Calculated properties

compound, symmetry, functional, remark, result
ZrTiPd2Cu2In2, P-4m2, DFT (r2SCAN), -, unit cell volume 131.3 Å³; number of formula units Z 1
Zn4Cs2Rb2AsP3, Cm, PET-MAD-S 1.6 (machine-learned potential), -, unit cell volume (24 atoms) 661.8 Å³; volume per atom 27.58 Å³
Ni4PdMn, P4mm, DFT (PBEsol), -, unit cell volume (6 atoms) 69.54 Å³
MnRh, Pm-3m, SevenNet-l3i5 (machine-learned potential), -, unit cell volume 28.10 Å³; number of atoms in the cell 2
Mo5Nb6Hf, P3m1, DFT (r2SCAN), -, unit cell volume (12 atoms) 205.3 Å³; volume per atom 17.11 Å³
Zn2PBr, P3m1, PBEsol+D3(BJ), -, unit cell volume 89.86 Å³; number of atoms in the cell 4
NiRhCa2Ge2, P-4m2, MS-B86bl, doubtful: it relaxed to a cell whose proportions differ from the given one's by over 8%, unit cell volume 121.3 Å³; number of atoms in the cell 6
MoW2O6, P-31m, DFT (r2SCAN), -, unit cell volume (Z = 1) 97.74 Å³
CrCaBa2O6, Ima2, r2SCAN+U, -, unit cell volume (Z = 4) 650.0 Å³; volume per atom 16.25 Å³
Mo2NbTa, P4/mmm, DFT (PBEsol), -, unit cell volume 65.19 Å³; number of formula units Z 1; volume per atom 16.30 Å³
Ti2Sb, I4/mmm, MACE-MPA-0 (machine-learned potential), -, unit cell volume (Z = 4) 223.7 Å³; volume per atom 18.64 Å³
Mg3BeTe4, Cm, PET-OMAD-S (machine-learned potential), -, unit cell volume 483.2 Å³; number of atoms in the cell 16; volume per atom 30.20 Å³